Simulation summary

AsFeNa in No. 129 was studied in DFT-PBEsol, where its unit-cell volume (Z = 2) equals 102.4 Å³.

Within DFT-r2SCAN, Cu72AgSi23 in P-6m2 is found to have a unit-cell volume (Z = 1) of 1122 Å³.

Within DFT-r2SCAN, HfMoO16Zr6 in No. 23 is found to have a unit-cell volume of 677.6 Å³ and a number of formula units Z of 2.

Within DFT-r2SCAN, Cr4MgMnSe8 in No. 216 is found to have a unit-cell volume of 1220 Å³ and a number of atoms in the cell of 56.

Within DFT (LDA), Co2HfSi2 in No. 139 is found to have a unit-cell volume (Z = 2) of 126.4 Å³.

Within DFT-HSE06, KMo2O4 in P-1 is found to have a unit-cell volume of 188.3 Å³ and a number of atoms in the cell of 14.

BaMnSb2 in No. 139 was studied in DFT-PBEsol, where its unit-cell volume equals 484.3 Å³ and its number of formula units Z equals 4.

NbO3Tl in No. 160 was studied in DFT-r2SCAN, where its unit-cell volume (hexagonal axes) equals 207.9 Å³ and its number of formula units Z equals 3.

Within DFT-PBEsol, tetragonal Cl3CsSr is found to have a unit-cell volume of 341.4 Å³ and a number of formula units Z of 2.

GeHf2O6 in No. 139 was studied in DFT-PBEsol, where its unit-cell volume (Z = 2) equals 182.7 Å³.

Within DFT-r2SCAN, HgSeTe4Zn4 in No. 160 is found to have a unit-cell volume (hexagonal axes) of 860.1 Å³ and a number of formula units Z of 3.

As7Cr12Ho2 in No. 6 was studied in DFT-PBE, where its unit-cell volume equals 318.6 Å³ and its number of formula units Z equals 1.

As2HgNa4 in No. 194 was studied in r²SCAN+rVV10, where its unit-cell volume equals 388.1 Å³ and its number of formula units Z equals 2.

Within r²SCAN+rVV10, Ce2RaS3 in No. 164 is found to have a unit-cell volume of 163.6 Å³ and a number of atoms in the cell of 6.

O6TeW in No. 148 was studied in MACE-MPA-0 (machine-learned potential), where its unit-cell volume (hexagonal axes, Z = 3) equals 302.9 Å³.

Within DFT-PBEsol, GePdPt3Si3 in No. 6 is found to have a unit-cell volume (Z = 1) of 120.8 Å³.

Al3InNSb3 in No. 160 was studied in mBEEF, where its unit-cell volume (hexagonal axes, 24 atoms) equals 584.4 Å³.

Within DFT-r2SCAN, Ba2Cu3Ge4Pd in No. 115 is found to have a unit-cell volume (10 atoms) of 204.1 Å³.

Within DFT-r2SCAN, CaCd3O4 in No. 65 is found to have a unit-cell volume of 210.7 Å³ and a number of atoms in the cell of 16.

Within r²SCANh, CaCdO6Ti2 in No. 6 is found to have a unit-cell volume of 220.0 Å³ and a number of formula units Z of 2.

GeSb2Se4 in No. 119 was studied in DFT-r2SCAN, where its unit-cell volume equals 365.6 Å³ and its number of formula units Z equals 2.

PtS in P42/mmc was studied in WC, where its unit-cell volume equals 73.64 Å³, its number of atoms in the cell equals 4 and its volume per atom equals 18.41 Å³.

Pb2Se3Sn in No. 44 was studied in PET-OMAD-S (machine-learned potential), where its unit-cell volume (12 atoms) equals 333.6 Å³.

SeTe7Zn8 in No. 25 was studied in Stillinger-Weber (force field), where its unit-cell volume equals 441.9 Å³, its number of atoms in the cell equals 16 and its volume per atom equals 27.62 Å³.